formula & space group & theory & result \\
\hline
PtRhNi2 & P4/mmm & r²SCAN & energy above hull (E_hull) 32 meV atom⁻¹; cohesive energy 5.15 eV/atom; Fermi-level density of states 1.09 per eV per atom; unrenormalized Sommerfeld coefficient γ_0 10.28 mJ/(mol K²); calculated density 13.48 g cm⁻³; formation energy per atom including spin-orbit coupling -0.042 eV/atom \\
ZnVMg14 & Amm2 & r²SCAN & energy above hull (E_hull) 57 meV atom⁻¹; cohesive energy 1.84 eV/atom; Fermi-level density of states 0.33 per eV per atom; unrenormalized Sommerfeld coefficient γ_0 12.5 mJ/(mol K²); calculated density 2.22 g cm⁻³ \\
NdRuAsO & P4/nmm & r²SCAN & energy above hull (E_hull) 0.0 meV atom⁻¹; Fermi-level density of states 0.22 per eV per atom; unrenormalized Sommerfeld coefficient γ_0 2.08 mJ/(mol K²); calculated density 7.96 g cm⁻³ \\
Ag4RuSc5 & P4/mmm & r²SCAN & energy above hull (E_hull) 10 meV atom⁻¹; cohesive energy 4.15 eV/atom; Fermi-level density of states 0.63 per eV per atom; unrenormalized Sommerfeld coefficient γ_0 14.9 mJ/(mol K²); calculated density 6.57 g cm⁻³ \\
CaTi8Se16 & P-3m1 & r²SCAN+rVV10 & energy above hull (E_hull) 10 meV atom⁻¹; cohesive energy 4.78 eV/atom; Fermi-level density of states 0.44 per eV per atom; unrenormalized Sommerfeld coefficient γ_0 25.8 mJ/(mol K²); calculated density 4.87 g cm⁻³ \\
Fe2DySi2 & I4/mmm & r²SCAN & energy above hull (E_hull) 0.0 meV atom⁻¹; Fermi-level density of states 0.27 per eV per atom; unrenormalized Sommerfeld coefficient γ_0 3.20 mJ/(mol K²); calculated density 7.07 g cm⁻³; total magnetic moment μ_tot excluding 4f electrons 5.01 μB per formula unit \\
Au2MgCa2 & P4/mbm & r²SCAN & energy above hull (E_hull) 39 meV atom⁻¹; cohesive energy 3.26 eV/atom; Fermi-level density of states 0.52 per eV per atom; unrenormalized Sommerfeld coefficient γ_0 6.10 mJ/(mol K²); calculated density 6.76 g cm⁻³; formation energy per atom including spin-orbit coupling -0.720 eV/atom \\
ScNb5Ru6 & P2/m & r²SCAN & energy above hull (E_hull) 51 meV atom⁻¹; cohesive energy 6.52 eV/atom; Fermi-level density of states 0.80 per eV per atom; unrenormalized Sommerfeld coefficient γ_0 22.7 mJ/(mol K²); calculated density 9.78 g cm⁻³ \\
Ga4ZnRh5 & P4/mmm & r²SCAN & energy above hull (E_hull) 15 meV atom⁻¹; cohesive energy 4.72 eV/atom; Fermi-level density of states 0.18 per eV per atom; unrenormalized Sommerfeld coefficient γ_0 4.3 mJ/(mol K²); calculated density 10.6 g cm⁻³ \\
Sc5RhPd4 & P4/mmm & r²SCAN & energy above hull (E_hull) 3 meV atom⁻¹; cohesive energy 5.14 eV/atom; Fermi-level density of states 0.56 per eV per atom; unrenormalized Sommerfeld coefficient γ_0 13.2 mJ/(mol K²); calculated density 7.11 g cm⁻³ \\
InSrBa & I4mm & r²SCAN & energy above hull (E_hull) 37 meV atom⁻¹; cohesive energy 2.47 eV/atom; Fermi-level density of states 0.58 per eV per atom; unrenormalized Sommerfeld coefficient γ_0 4.11 mJ/(mol K²); calculated density 4.23 g cm⁻³ \\
Pd12NbCa3 & P4/mmm & r²SCAN & energy above hull (E_hull) 34 meV atom⁻¹; cohesive energy 4.39 eV/atom; Fermi-level density of states 0.51 per eV per atom; unrenormalized Sommerfeld coefficient γ_0 19.4 mJ/(mol K²); calculated density 9.31 g cm⁻³ \\